Simulation summary

| compound | symmetry | method | remark | result |
|---|---|---|---|---|
| Mg2YNbO6 | #9 | r2SCAN | - | unit-cell volume 517.9 Å³; number of formula units Z 4 |
| zincblende ZnS | - | PBE | - | unit-cell volume (8 atoms) 161.4 Å³; volume per atom 20.18 Å³ |
| Rb3Mn4F12 | #123 | r2SCAN+U | - | unit-cell volume 286.1 Å³; number of formula units Z 1; volume per atom 15.06 Å³ |
| Nb4ZnSnC2 | #187 | r2SCAN+D3(BJ) | - | unit-cell volume (Z = 1) 119.7 Å³ |
| SrPbHf2O6 | #123 | MACE-MPA-0 (machine-learned potential) | - | unit-cell volume (10 atoms) 142.8 Å³; volume per atom 14.28 Å³ |
| Si2ZrTiO8 | #25 | PBEsol | - | unit-cell volume 132.0 Å³; number of formula units Z 1 |
| Zr3RuAl3Sn2 | #189 | MACE-MPA-0 (machine-learned potential) | - | unit-cell volume 176.6 Å³; number of formula units Z 1; volume per atom 19.62 Å³ |
| Sn3S2Se | C2/c | PBEsol | - | unit-cell volume (Z = 4) 588.8 Å³ |
| Ga3Se4 | #62 | r2SCAN+rVV10 | - | unit-cell volume 1430 Å³; number of atoms in the cell 56 |
| Pd3Ge | #62 | r2SCAN | - | unit-cell volume (Z = 4) 242.6 Å³ |
| B2 CoGa | Pm-3m | r2SCAN | - | unit-cell volume 23.30 Å³; number of atoms in the cell 2 |
| La4Cu8Ge2SbP5 | #42 | HSE06 | - | unit-cell volume 1424 Å³; number of formula units Z 4 |
| zincblende GaAs | - | r2SCAN | - | unit-cell volume (Z = 4) 183.2 Å³; volume per atom 22.90 Å³ |
| Li16Cu32GaGe3Si12 | #69 | r2SCAN | - | unit-cell volume (256 atoms) 3013 Å³; volume per atom 11.77 Å³ |
| CrAg5 | C2/m | PBEsol | - | unit-cell volume (Z = 2) 197.2 Å³ |
| Fr2CdS2 | #72 | r2SCAN+rVV10 | - | unit-cell volume 713.8 Å³; number of formula units Z 4 |
| hexagonal Laves phase ScFe2 | #194 | HSEsol | - | unit-cell volume 180.6 Å³; number of formula units Z 4; volume per atom 15.05 Å³ |
| Zn2Si2AsP3 | #5 | r2SCAN | - | unit-cell volume 312.2 Å³; number of formula units Z 2 |
| Ga4As3Sb | Amm2 | r2SCAN | - | unit-cell volume 389.2 Å³; number of formula units Z 2 |
| ScGaAlN3 | #107 | r2SCAN | - | unit-cell volume 118.1 Å³; number of formula units Z 2 |
| DyPtAl | Pnma | r2SCAN | - | unit-cell volume (Z = 4) 233.4 Å³ |
| CdWN2 | #194 | r2SCAN | - | unit-cell volume 90.54 Å³; number of formula units Z 2 |
| Fr2TbAgBr6 | Fm-3m | r2SCAN+rVV10 | - | unit-cell volume 1408 Å³; number of atoms in the cell 40 |
| WMo3S8 | #25 | GFN1-xTB (tight binding) | doubtful: it relaxed to a cell whose proportions differ from the given one's by over 8% | unit-cell volume 210.9 Å³; number of formula units Z 1 |